- In2SSeTe [Cm]: rVV10 ΔHf -0.40 eV per atom
- K3NbO2SeS [Cmm2]: LAK (remark: doubtful: it includes the strain energy of another functional's geometry) ΔHf -1.99 eV per atom
- Al2B3N3P2 [R3m]: LDA (remark: doubtful: it includes the strain energy of another functional's geometry) ΔHf -0.73 eV per atom
- NbVB8 [C2/m]: GGA-PBEsol (remark: doubtful: it relaxed to a cell whose proportions differ from the given one's by over 8%) ΔHf -0.20 eV per atom
- CrNiPt3 [Cmcm]: r²SCAN ΔHf -0.27 eV per atom
- Fe5Ni [P4/mmm]: r²SCAN (remark: not the ground state) ΔHf 0.01 eV per atom
- stannite Cu2ZnGeSe4 [I-42m]: GGA-PBE ΔHf -0.36 eV per atom
- ZnBi2O6 [C2]: r²SCAN (remark: doubtful: it includes the strain energy of another functional's geometry) ΔHf -0.98 eV per atom
- BaAuGa2Ge [P4mm]: r²SCAN ΔHf -0.55 eV per atom
- Cd3PuO6 [P-1]: r²SCAN+U ΔHf -1.82 eV per atom
- Sr2Ni3Pd3Sn [P1]: r²SCAN+rVV10 ΔHf -0.27 eV per atom
- BaIn2Sb4 [Pnma]: r²SCAN+rVV10 ΔHf -0.50 eV per atom